Task: estimate the r²SCAN, for the best-conducting or the mean polarisation result for PdNiTe (P4/nmm) (remark: above a zero of ε1 at 2.30 eV that is too damped to count).
Answer: lowest plasmon energy for the most conductive or the average polarisation 15.20 eV

Task: estimate the PBEsol+DMFT result for Au-site vanadium in A15 AuTa3 (12.5% V doping).
Answer: maximum PM-phase persistent d-shell moment 0.154 μB and highest instantaneous on-site magnetic moment of the d electrons 1.843 μB

Q: What does GGA-PBEsol give for a (1 1 0) slab of VZr2Hf2N5 (C2/m) (11.9 Å thick)?
A: The density of electronic states g(E) within roughly 0.2 eV on either side of the Fermi level is 0.415 states/eV per atom, the spin polarization P close to the Fermi level is -0.56 % and the largest on-site spin moment is 0.411 μB.

Q: What does r²SCAN give for the (100) surface of Mn2Ni2GaAs (P21/m)?
A: The surface energy is 1.31 J m⁻².

Q: What does HSE give for antisite Si on the N sublattice in beta-Si3N4?
A: The E(2+/1+) - E_VBM is 0.22 eV, the E_CBM - E(2+/1+) is 5.55 eV, the E(1+/1−) - E_VBM is 3.23 eV and the E_CBM - E(1+/1−) is 2.54 eV.

Q: What does HSE give for Cd2Zn2S2SeTe (Aem2)?
A: The optical absorption threshold at 10 per micron is 3.401 eV, the reflectivity R(λ = 589 nm) is 20.86 %, the real refractive index (589 nm) is 2.673, the optical constant k at λ = 589 nm is 0.135, the real refractive index (193 nm) is 2.551 and the optical constant k at λ = 193 nm is 2.099.

Q: What does r²SCAN give for AuPt3Y2Ge4 (P-4m2)?
A: The shear modulus G is 29.9 GPa, the E-modulus is 83.6 GPa, the ν is 0.40, the theoretical density is 11.1 g/cc, the bulk modulus is 137 GPa and the universal anisotropic index is 0.43.

Q: What does GGA-PBEsol give for half-Heusler BiPtEr (+1% (001) biaxial strain)?
A: The average vF is 0.704 10⁵ m/s, the spin polarization P close to the Fermi level is -90.43 %, the largest on-site spin moment is 2.626 μB and the average of the two in-plane principal stresses (tension taken as positive) is 1.451 GPa.

Q: What does HSE give for W2VSe2S4 (P3m1)?
A: The high-frequency dielectric constant is 11.7, the real part of the refractive index is 3.42, the birefringence Δn is 1.640, the reflectance in the transparent region below the gap is 0.299 and the electronic polarizability αe is 32.5 Å³ per formula unit.

Task: estimate the r²SCAN result for PtNb4Ta (P21/m).
Answer: Ta 5d projected DOS at the Fermi level (states/eV per Ta atom) 0.92, Nb 4d projected DOS at the Fermi level (states/eV per Nb atom) 0.72 and Pt 5d projected DOS at the Fermi level (states/eV per Pt atom) 0.33

Q: What does HSE give for interstitial Ge in CdGeN2 (Pna21) (remark: further charges may be stable)?
A: The E(1+/0) - E_VBM is 2.25 eV and the E_CBM - E(1+/0) is 0.02 eV.

Task: estimate the r²SCAN result for ScMnMgS4 (C2/c).
Answer: effective electron mass at 15° to the ab-plane normal 0.54 mₑ, electron m* (∥ b) 1.1 mₑ and me* at 15° from a 1.2 mₑ

Q: What does r²SCAN give for Pd2Ni2TiZr2As4 (Pm)?
A: The E_form is -0.83 eV per atom.

Task: estimate the r²SCAN result for Sr2Na (I4/mmm).
Answer: Sr 4d projected DOS at the Fermi level (states/eV per Sr atom) 0.83

Q: What does r²SCAN+rVV10 give for Ba4GeBi4 (P42/nmc)?
A: The Fermi-level density of states g(EF) in the presence of SOC is 0.18 per eV per atom.

Task: estimate the r²SCAN result for Y4AsP2S (P2/m).
Answer: elastic constant C44 76.1 GPa, elastic constant C55 76.5 GPa, elastic constant C66 63.4 GPa, elastic constant C15 -20.3 GPa, elastic constant C25 19.0 GPa and elastic constant C35 -0.4 GPa

Q: What does r²SCAN give for a (0 1 0) slab of LaP7 (P21/c) (P-terminated, with P, P and La beneath)?
A: The surface energy is 0.81 J m⁻².

Q: What does r²SCAN with HSE06 band edges give for F-site S in perovskite CaCsF3 (remark: further charges may be stable)?
A: The unpaired electron count at charge +3 is 0.00, the unpaired electron count at charge +2 is 1, the unpaired electron count at charge +1 is 0.00, the unpaired electron count at charge 0 is 1 and the unpaired electron count at charge -1 is 0.00.

Q: What does r²SCAN give for Au2SnAs (R-3m)?
A: The number of electrons in occupied 4s states per As atom is 1.9, the EF-referenced center of mass of the occupied As 4s partial DOS is -10.89 eV, the number of electrons in occupied 4p states per As atom is 3.6 and the EF-referenced center of mass of the occupied As 4p partial DOS is -3.53 eV.

Q: What does r²SCAN+rVV10 give for the Tl(0001)/S-terminated Ti2SC(0001) interface?
A: The W_sep is 1.09 J m⁻², the interfacial work of adhesion (bounded above by 2γ of the metal) is 0.938 J m⁻², the equilibrium wetting angle θeq is 0 ° and the equilibrium interface separation deq is 2.55 Å.

Task: estimate the r²SCAN+rVV10 result for the Ni(111)/Ni2Si(210) interface (remark: this method failed its lab check).
Answer: W_sep 4.36 J m⁻², interfacial work of adhesion (bounded above by 2γ of the metal) 4.36 J m⁻² and equilibrium wetting angle θeq 40 °

Q: What does r²SCAN give for a neutral Pd-on-Fe antisite (next to 2 Fe and 10 Pd) in Fe3Pd5 (Cmmm) (32-atom cell)?
A: The density of electronic states g(E) within roughly 0.4 eV on either side of the Fermi level is 0.682 states/eV per atom, the spin polarization P close to the Fermi level is -60.34 %, the M_tot per cell is 43.13 μB and the largest on-site spin moment is 3.489 μB.

Q: What does r²SCAN+rVV10 give for the I4/mcm CuAl2(101)/P2/c MgWO4(010) interface?
A: The d_min (film–substrate) is 1.81 Å and the interface dipole is 1.20 eV.

Task: estimate the r²SCAN result for CoY3C4 (P-1).
Answer: Y 4d projected DOS at the Fermi level (states/eV per Y atom) 0.35, Co 3d projected DOS at the Fermi level (states/eV per Co atom) 0.27 and C 2p projected DOS at the Fermi level (states/eV per C atom) 0.12